First-principles data

LiCe3(PO4)4 (P1)
functional: r2SCAN+U
mean Bader basin volume (Li): 3.7 Å³
mean Bader basin volume (Ce): 15.5 Å³
mean Bader basin volume (P): 2.8 Å³
mean Bader basin volume (O): 14.9 Å³

DyCuPb (P63mc)
functional: r2SCAN
mean Bader basin volume (Dy): 17.9 Å³
mean Bader basin volume (Cu): 18.2 Å³
mean Bader basin volume (Pb): 30.5 Å³

La3CuAl3Ge2 (P-62m)
functional: r2SCAN
mean Bader basin volume (La): 22.8 Å³
mean Bader basin volume (Cu): 21.0 Å³
mean Bader basin volume (Al): 18.9 Å³
mean Bader basin volume (Ge): 28.8 Å³

Pt3AuZn8 (I4/mmm)
functional: r2SCAN
mean Bader basin volume (Pt): 23.9 Å³
mean Bader basin volume (Au): 24.6 Å³
mean Bader basin volume (Zn): 14.1 Å³

La2ZnIn3 (Fmmm)
functional: r2SCAN
mean Bader basin volume (La): 25.4 Å³
mean Bader basin volume (Zn): 22.5 Å³
mean Bader basin volume (In): 30.1 Å³

YAgTe2 (C2)
functional: r2SCAN+rVV10
mean Bader basin volume (Ag): 21.8 Å³
mean Bader basin volume (Y): 16.2 Å³
mean Bader basin volume (Te): 38.9 Å³

Hf2ZrIrAu2Ga3 (Amm2)
functional: r2SCAN
mean Bader basin volume (Hf): 14.1 Å³
mean Bader basin volume (Zr): 14.2 Å³
mean Bader basin volume (Ir): 23.2 Å³
mean Bader basin volume (Au): 25.6 Å³
mean Bader basin volume (Ga): 14.6 Å³

Y3Cu8Zn (R3m)
functional: r2SCAN
mean Bader basin volume (Y): 15.1 Å³
mean Bader basin volume (Cu): 15.8 Å³
mean Bader basin volume (Zn): 17.1 Å³

Ca6Ni2Sn (Immm)
functional: r2SCAN
mean Bader basin volume (Ca): 17.9 Å³
mean Bader basin volume (Ni): 34.4 Å³
mean Bader basin volume (Sn): 59.8 Å³

BiAsSe3 (P21/m)
functional: r2SCAN+rVV10
mean Bader basin volume (Bi): 23.9 Å³
mean Bader basin volume (As): 21.3 Å³
mean Bader basin volume (Se): 34.3 Å³

YPdCu (P-6m2)
functional: r2SCAN
mean Bader basin volume (Y): 15.5 Å³
mean Bader basin volume (Pd): 24.1 Å³
mean Bader basin volume (Cu): 18.0 Å³

CaY3Ag4 (P4/mmm)
functional: r2SCAN
mean Bader basin volume (Ca): 14.5 Å³
mean Bader basin volume (Y): 17.4 Å³
mean Bader basin volume (Ag): 31.3 Å³

NiFeTe2 (P-4m2)
functional: r2SCAN+rVV10
mean Bader basin volume (Ni): 13.9 Å³
mean Bader basin volume (Fe): 12.5 Å³
mean Bader basin volume (Te): 31.8 Å³

Cs3Pb2SnCl9 (P-3m1)
functional: r2SCAN+rVV10
mean Bader basin volume (Cs): 43.2 Å³
mean Bader basin volume (Pb): 22.8 Å³
mean Bader basin volume (Sn): 20.5 Å³
mean Bader basin volume (Cl): 36.0 Å³

WPd4Cu (Pmmm)
functional: r2SCAN
mean Bader basin volume (W): 13.9 Å³
mean Bader basin volume (Pd): 15.2 Å³
mean Bader basin volume (Cu): 11.8 Å³

MnGa2AlSe6 (C2/c)
functional: r2SCAN
mean Bader basin volume (Mn): 11.7 Å³
mean Bader basin volume (Ga): 14.6 Å³
mean Bader basin volume (Al): 5.7 Å³
mean Bader basin volume (Se): 29.9 Å³

CaNiGe2O6 (P21/c)
functional: r2SCAN+U
mean Bader basin volume (Ca): 11.9 Å³
mean Bader basin volume (Ni): 8.8 Å³
mean Bader basin volume (Ge): 7.4 Å³
mean Bader basin volume (O): 13.5 Å³

YPd4Au5 (C2/m)
functional: r2SCAN
mean Bader basin volume (Y): 13.5 Å³
mean Bader basin volume (Pd): 16.4 Å³
mean Bader basin volume (Au): 18.9 Å³

ScCo4P2 (P42/mnm)
functional: r2SCAN
mean Bader basin volume (Sc): 10.0 Å³
mean Bader basin volume (Co): 10.8 Å³
mean Bader basin volume (P): 15.0 Å³

CuGa(SO4)2 (C2/m)
functional: r2SCAN
mean Bader basin volume (Cu): 16.9 Å³
mean Bader basin volume (Ga): 6.7 Å³
mean Bader basin volume (S): 3.5 Å³
mean Bader basin volume (O): 14.5 Å³

PdAuF5 (P-1)
functional: r2SCAN
mean Bader basin volume (Pd): 14.3 Å³
mean Bader basin volume (Au): 19.5 Å³
mean Bader basin volume (F): 14.1 Å³

FePd4Ag2 (R-3m)
functional: r2SCAN
mean Bader basin volume (Fe): 11.5 Å³
mean Bader basin volume (Pd): 16.0 Å³
mean Bader basin volume (Ag): 15.5 Å³

CrPd6Cu (P4/mmm)
functional: r2SCAN
mean Bader basin volume (Cr): 10.5 Å³
mean Bader basin volume (Pd): 15.6 Å³
mean Bader basin volume (Cu): 11.3 Å³

CsPtNpS3 (Cmcm)
functional: r2SCAN+rVV10
mean Bader basin volume (Cs): 34.6 Å³
mean Bader basin volume (Pt): 21.1 Å³
mean Bader basin volume (Np): 18.3 Å³
mean Bader basin volume (S): 26.5 Å³

Ca6IrPt (P-31c)
functional: r2SCAN
mean Bader basin volume (Ca): 22.8 Å³
mean Bader basin volume (Ir): 70.8 Å³
mean Bader basin volume (Pt): 64.9 Å³

BaNi2Cu (R-3m)
functional: r2SCAN
mean Bader basin volume (Ba): 28.2 Å³
mean Bader basin volume (Ni): 16.6 Å³
mean Bader basin volume (Cu): 17.7 Å³

nevskite (BiSe) (P-3m1)
functional: r2SCAN+rVV10
mean Bader basin volume (Bi): 28.1 Å³
mean Bader basin volume (Se): 32.0 Å³

ZrNb2Co (P21/m)
functional: r2SCAN
mean Bader basin volume (Zr): 15.6 Å³
mean Bader basin volume (Nb): 18.7 Å³
mean Bader basin volume (Co): 16.8 Å³

Ni2RhSb6 (P-31m)
functional: r2SCAN
mean Bader basin volume (Ni): 13.8 Å³
mean Bader basin volume (Rh): 20.2 Å³
mean Bader basin volume (Sb): 24.3 Å³

C18H20N4 (P-1)
functional: r2SCAN+rVV10
mean Bader basin volume (C): 9.2 Å³
mean Bader basin volume (H): 6.6 Å³
mean Bader basin volume (N): 16.2 Å³

LuSb2O4I (P4/mmm)
functional: r2SCAN
mean Bader basin volume (Lu): 11.5 Å³
mean Bader basin volume (Sb): 18.2 Å³
mean Bader basin volume (O): 12.9 Å³
mean Bader basin volume (I): 37.0 Å³

CsGaF4 (P4/mmm)
functional: r2SCAN
mean Bader basin volume (Cs): 32.8 Å³
mean Bader basin volume (Ga): 6.5 Å³
mean Bader basin volume (F): 14.5 Å³